DFT results

| Compound | Symmetry | System | Functional | Remark | Result |
|---|---|---|---|---|---|
| MAX-phase GaTa2C | - | - | r²SCAN | - | mean linear CTE at 300 K 6.7 ×10⁻⁶ K⁻¹; linear thermal expansivity α averaged over the range 300–1000 K 7.5 ×10⁻⁶ K⁻¹; mean linear CTE at 300 K (full QHA) 7.0 ×10⁻⁶ K⁻¹; electronic component αe of the coefficient of thermal expansion 0.1 ×10⁻⁶ K⁻¹; mode-averaged Grüneisen parameter ⟨γ⟩ at T = 300 K 1.68; rate of pressure rise with temperature at constant volume at 300 K 4.1 MPa/K |
| Cu2HfTe3 | C2/m | Cu on Hf's site | r²SCAN with HSE06 band edges | - | number of unpaired electrons (q = -1) 2; number of unpaired electrons (q = -2) 1 |
| GaPtMg2La | I4mm, No. 107 | - | r²SCAN | - | unscreened free-carrier plasma energy ħω_p 5.03 eV; smallest principal Drude plasma energy ħω_p 4.46 eV; lowest plasmon excitation energy 11.23 eV; negative of the ratio of the real to the imaginary part of the permittivity at 633 nm 0.74; absorptance averaged over the solar spectrum in the opaque limit 34 %; luminous transmittance T_lum for a 10 nm thin film 30 % |
| Sn2InNi2 | Pmmn, No. 59 | - | r²SCAN | - | optical reflectivity R at 450 nm 47 %; optical reflectivity R at 550 nm 61 %; optical reflectivity R at 633 nm 64 %; optical reflectivity R at 650 nm 64 % |
| GaCoV6 | Pm-3, No. 200 | (100) face, terminated by a half-occupied layer of V, with V2Co beneath and, on the other side, terminated by a half-occupied layer of V, with V2Ga beneath | r²SCAN | - | average surface energy 2.77 J m-2; azimuthally averaged mean surface stress (tensile > 0) 2.7 N/m |
| PdLuNaO3 | C2/m, No. 12 | - | r²SCAN+SOC | - | band gap Eg including spin-orbit coupling (r2SCAN) 0.94 eV |
| VK6Br8 | Fm-3m, No. 225 | - | r²SCAN+U+rVV10 | - | energy above hull (E_hull) 25 meV/atom; ρ_calc 2.87 g/cc |
| ZnRuCoNb | F-43m, No. 216 | (110) face, ZnRuCoNb-terminated, with ZnRuCoNb beneath | r²SCAN | - | outward shift δz of outer Nb atoms with respect to mid-slab -0.05 Å; outward shift δz of outer Co atoms with respect to mid-slab -0.08 Å; outward shift δz of outer Ru atoms with respect to mid-slab -0.02 Å; outward shift δz of outer Zn atoms with respect to mid-slab 0.18 Å |
| Cu2CdSiTe2S2 | Fmm2 | S on Te's site, in the growth that favours it most | r²SCAN with HSE06 band edges | - | defect formation energy of the 0 charge state for EF at the valence band edge 0.01 eV |
| Co5Si | C2/m, No. 12 | - | r²SCAN | - | formation enthalpy -0.12 eV per atom |
| Sn2GePb7 | R3m, No. 160 | - | GGA-PBEsol | - | density of states N(E) averaged over approximately EF ± 0.2 eV 0.237 states/eV per atom |
| Ta3C2 | R-3m | neutral Ta vacancy, site 3a at 0 0 0, Ta-rich | r²SCAN | - | formation energy before relaxation 4.70 eV; total moment difference (final − initial) 0.0 μB |
| In2BaO4 | P21/m, No. 11 | potassium substituting for barium, defect formation energy minimized over growth conditions | r²SCAN with HSE06 band edges | further charges may be stable | defect formation energy of the +1 charge state for EF at the valence band edge 2.36 eV; defect formation energy of the 0 charge state for EF at the valence band edge 1.67 eV; defect formation energy of the -1 charge state for EF at the valence band edge 2.45 eV |
| GaZn2NaTe4 | I-4, No. 82 | - | r²SCAN | - | net magnetization 0.00 Bohr magnetons per atom |
| AlAgGeSe4 | I-4, No. 82 | - | r²SCAN+rVV10 | - | incompressibility 40 GPa |
| D024 Pt3Ti | - | sheared by +3.38% between the [0001] and [11-20] axes | vdW-DF2 | - | density of states N(E) averaged over approximately EF ± 0.4 eV 0.617 states/eV per atom |
| InNiNd | P-62m, No. 189 | - | r²SCAN | - | Fermi-level density of states 0.95 per eV per atom |
| Ce2N2Se | P-3m1 | - | r²SCAN | - | mean Bader effective charge QB of Ce 2.01 e; mean Bader effective charge QB of N -1.46 e; mean Bader effective charge QB of Se -1.11 e |
| SnCe4Se3 | I4/mmm, No. 139 | - | r²SCAN+rVV10 | - | mean Bader effective charge QB of Ce 1.52 e; mean Bader effective charge QB of Sn -1.73 e; mean Bader effective charge QB of Se -1.45 e |
| CuLaSrSe3 | Cmcm, No. 63 | - | r²SCAN+rVV10 | - | incompressibility 49 GPa |
| MnAg3F6 | P21/c, No. 14 | - | r²SCAN+U | - | second-order elastic constant C46 -2.4 GPa |
| Pt2La2Si | Immm, No. 71 | - | r²SCAN | - | closest Pt–Si contact distance 2.62 Å; closest La–Pt contact distance 3.09 Å |
| Ir6WNb | P-6m2, No. 187 | - | LDA | - | formation enthalpy -0.52 eV per atom |
| AlGaSe3 | Cmc21, No. 36 | under uniaxial strain of +2% in the [001] direction | PET-OMat-S+D3(BJ) (machine-learned potential) | - | volume per atom 23.5 Å³ per atom |
| AlTaRh2 | I4/mmm, No. 139 | - | r²SCAN | - | plasma energy 3.54 eV; root-mean-square Fermi velocity 4.75 ×10⁵ m/s; product of resistivity and mean free path 21.8 ×10⁻¹⁶ Ω m²; min. plasma freq. 2.83 eV; largest principal plasma frequency 4.64 eV; ρ0λ along the best axis 14.5 ×10⁻¹⁶ Ω m² |
| CuAu-ordered InCuS2 | - | palladium substituting for indium, sublattice concentration 1/8 | LDA | doubtful: it includes the strain energy of another functional's geometry | substitutional energy 1.79 eV |
| PbCaK2Br6 | R3, No. 146 | - | PET-OMAD-S (machine-learned potential) | - | lowest optical phonon frequency at Γ (imaginary shown as negative) 43.62 cm^-1 |
| NbNS | Immm, No. 71 | - | r²SCAN+D3(BJ)+SOC | doubtful: it includes the strain energy of another functional's geometry | formation enthalpy -0.87 eV per atom |
| CdAg2SiSe2S2 | C2, No. 5 | - | r²SCAN | - | second-order elastic constant C44 21.8 GPa; second-order elastic constant C55 14.7 GPa; second-order elastic constant C66 20.3 GPa; second-order elastic constant C15 -3.1 GPa; second-order elastic constant C25 -0.3 GPa; second-order elastic constant C35 4.2 GPa |
| Mg5AsP7 | Cm, No. 8 | - | GGA-PBEsol | - | lowest optical phonon frequency at Γ (imaginary shown as negative) 32.41 cm^-1 |
| Al9Ni4Y11 | Cmmm, No. 65 | - | r²SCAN | - | Fermi-level density of states 0.46 per eV per atom |
| InZn4Ba2Ge3 | P-4m2, No. 115 | - | r²SCAN | - | (ρλ)_max (worst transport axis) 124 ×10⁻¹⁶ Ω m² |